Simulation summary

* MnFe2Co3 (space group P4/mmm): OFR2 unit cell volume (6 atoms) 67.68 Å³
* manganese gallium carbide (Mn6Ga2C) (space group Fm-3m, no. 225): GGA-PBEsol unit cell volume (36 atoms) 407.0 Å³
* Nb6CN2 (space group P-31m, no. 162): DFT-LDA unit cell volume 119.0 Å³, number of formula units Z 1
* CdHgO2 (space group P4/mmm): rSCAN unit cell volume 55.29 Å³, number of formula units Z 1, volume per atom 13.82 Å³
* intermetallic SrMg5Au2 (space group Immm, no. 71): r2SCAN meta-GGA unit cell volume 379.4 Å³, number of formula units Z 2
* In2Te5 (space group I4/m): MACE-MPA-0 (machine-learned potential) unit cell volume 515.3 Å³, number of formula units Z 2
* mercury beryllium telluride (HgBe7Te8) (space group Cm, no. 8): r2SCAN+rVV10 unit cell volume 765.4 Å³, number of atoms in the cell 32
* Ca4S3Se (space group P4/mmm, no. 123): r2SCAN meta-GGA unit cell volume 191.8 Å³, number of formula units Z 1